Simulation summary

We ran DFT (r2SCAN) on tetragonal La5Zn (space group P4/mmm) and found that its ρλ product along the least favorable axis is 36.1 ×10⁻¹⁶ Ω m².
When Y2CoAl3 (space group R-3m) is calculated with DFT (r2SCAN), the bulk elastic modulus is 86 GPa.
We ran GW (G0W0 from HSE06) on monoclinic SnPtS2Se2 (space group C2/m) and found that its calculated lowest direct bandgap is 2.075 eV.
When rhombohedral HfTi3Bi3 (space group R-3) is calculated with DFT (r2SCAN), the partial DOS of Hf 5d states at E_F per eV and Hf atom is 0.62, the partial DOS of Ti 3d states at E_F per eV and Ti atom is 0.59, the partial DOS of Bi 6s states at E_F per eV and Bi atom is 0.016 and the partial DOS of Bi 6p states at E_F per eV and Bi atom is 0.17.
We ran DFT (r2SCAN) on monoclinic CaMg3Pt2 (space group C2/m) and found that its unscreened plasma frequency is 3.53 eV, its root-mean-square Fermi velocity is 5.04 ×10⁵ m/s, its resistivity–mean free path product (ρλ) is 21.8 ×10⁻¹⁶ Ω m², its lowest free-carrier plasma energy is 3.25 eV, its Drude plasma energy (maximum over directions) is 4.00 eV and its resistivity–mean free path product along the best axis is 17.9 ×10⁻¹⁶ Ω m².
We ran hybrid DFT (HSE06) on tetragonal PdCuIn4 (space group P4/mmm) (remark: doubtful) and found that its N(E) within ~0.2 eV of E_F is 0.279 states/eV per atom.
When hexagonal Ni2Ge (space group P-62m) (+1% isotropic strain within the (0001) plane) is calculated with DFT (r2SCAN), the volume per atom is 11.7 Å³/atom.
When monoclinic La(SeO3)2 (space group P2_1/c) is calculated with DFT (r2SCAN), the O 2p orbital occupancy per atom is 4.8 and the occupied O 2p band center relative to the valence band maximum is -2.46 eV.
When Zn vacancy in SrZn2(AsO4)2 (space group P21/c) (site 4e at 0.43 0.07 0.72, in the growth that favours it most) is calculated with r²SCAN with HSE06 band edges (remark: further charges may be stable), the defect formation energy at the valence band maximum (q = +2) is 1.95 eV, the defect formation energy at the valence band maximum (q = +1) is 3.33 eV, the defect formation energy at the valence band maximum (q = 0) is 4.30 eV, the defect formation energy at the valence band maximum (q = -1) is 5.61 eV and the defect formation energy at the valence band maximum (q = -2) is 8.28 eV.
When cubic TiSi26C27 (space group F-43m) is calculated with r²SCANh, the calculated VBM–CBM gap is 2.32 eV.
When hexagonal Sc2ZnC (space group P6_3/mmc) is calculated with BEEF-vdW, the volume per atom is 17.6 Å³/atom.
When monoclinic Bi2(SeO3)2(SeO4) (space group C2/c) is calculated with DFT (r2SCAN), the mean linear thermal expansivity at 100 K is 9.0 ppm/K, the mean linear thermal expansivity at 200 K is 11.6 ppm/K, the mean linear thermal expansivity at room temperature is 12.6 ppm/K, the mean linear thermal expansivity at 400 K is 13.1 ppm/K, the mean linear thermal expansivity at 500 K is 13.3 ppm/K and the mean linear thermal expansivity at 700 K is 13.6 ppm/K.
When NbF4 (space group I4/mmm) (-2% uniaxial strain along [100]) is calculated with r²SCAN+rVV10+SOC, the volume per atom is 12.7 Å³/atom.
We ran r²SCAN+SOC on conduction electrons in trigonal ZnGeSe2 (space group P3m1) and found that its (PF/τ)_max (300 K, abs(S) ≥ 100 μV/K) is 13 ×10¹⁰ W/(m K² s).
We ran DFT (r2SCAN) on orthorhombic MgAl2O4 (space group Imma) and found that its electron density-of-states effective mass is 0.39 m_0, its N_c at room temperature is 6.2e+18 per cm³, its gap to the next-higher conduction band is 1.98 eV, its valence-band hole effective mass is 1.9 m_0, its density-of-states mass m_d* for holes is 5.0 m_0 and its effective density of states in the valence band at room temperature is 2.8e+20 per cm³.
We ran DFT (r2SCAN) on tetragonal Mg2Ta2FeCoIr2 (space group P-4m2) and found that its interband contribution to ε_2 at 0.5 eV is 42, its interband contribution to ε_2 at 0.75 eV is 36, its interband contribution to ε_2 at 1 eV is 25, its interband contribution to ε_2 at 1.25 eV is 18, its interband contribution to ε_2 at 1.5 eV is 17 and its interband contribution to ε_2 at 2 eV is 18.
When MgPb4S5 (space group R3m) is calculated with rev-vdW-DF2, the calculated VBM–CBM gap is 0.79 eV.
We ran DFT (r2SCAN) on monoclinic AgPb(SeO3)2 (space group C2/c) and found that its electric field gradient V_zz at Ag is 0.84 ×10²¹ V/m², its EFG asymmetry parameter η at the Ag site is 0.91, its electric field gradient V_zz at Pb is -2.10 ×10²¹ V/m², its EFG asymmetry parameter η at the Pb site is 0.70, its electric field gradient V_zz at Se is -34.4 ×10²¹ V/m² and its EFG asymmetry parameter η at the Se site is 0.15.
We ran DFT (r2SCAN) on LaPt4Zn (space group F-43m) and found that its smallest platinum–platinum separation d_min is 2.67 Å, its d_NN(Pt–Zn) is 3.15 Å and its d_NN(La–Pt) is 3.16 Å.
When an interstitial H atom in orthorhombic Y2W3O12 (space group Pbcn) is calculated with r²SCAN with HSE06 band edges, the zero-phonon line energy E_ZPL for capture of a hole by the defect with charge -1 is 4.16 eV, the E_rel (h⁺ capture at q = -1) is 2.39 eV, the free-to-bound emission peak (radiative hole capture, initial q = -1) is 1.77 eV and the FWHM at room temperature of the luminescence from hole capture by a centre of charge -1 is 0.91 eV.
We ran DFT (r2SCAN) on trigonal Mn2Rh3Ge (space group P-3m1) and found that its manganese site moment is 3.87 Bohr magnetons and its germanium site moment is -0.04 Bohr magnetons.
When WMoMn4 (space group F-43m) is calculated with DFT (r2SCAN), the magnetic moment is 0.00 μB per atom.
We ran DFT (r2SCAN) on tetragonal Zr2RuAu (space group P4/mmm) and found that its DOS(E_F) is 0.77 per eV per atom.
When tetragonal CaAl11 (space group I4_1/amd) is calculated with DFT (r2SCAN), the electric field gradient V_zz at Ca is 0.40 ×10²¹ V/m², the EFG asymmetry parameter η at the Ca site is 0.00, the absolute value of the nuclear quadrupole coupling constant of calcium is 0.393 MHz and the frequency of the uppermost Ca NQR line is 0.084 MHz.